r2SCAN+rVV10 predicts that SbBr₅Cl₆ in P1̄, #2 has a computed least direct gap with spin-orbit coupling of 1.71 eV.